DFT results

We ran DFT (r2SCAN) on the yttrium copper hafnium sulfide YCuHfS4 [Imma] and found that its theoretical E_g (direct) is 0.27 eV and its bandgap calculated with spin–orbit coupling (SOC) is 0.27 eV.
When BaRhBi2 [Cmcm] is calculated with r2SCAN+rVV10, the Rh–Bi nearest-neighbor distance is 2.65 Å and the Ba–Bi nearest-neighbor distance is 3.68 Å.
When Ra3SiO5 [I4/mcm] is calculated with DFT (r2SCAN), the theoretical minimum direct band gap with spin-orbit coupling is 3.75 eV.
We ran Boltzmann equation in r2SCAN+U on the copper mercury oxide CuHg3O4 [P21/c] and found that its off-diagonal share of the phonon thermal conductivity at room temperature in an r2SCAN+U BTE calculation is 9.00 % and its average frequency-normalised phonon broadening at room temperature from r2SCAN+U Boltzmann transport calculations is 2.30 %.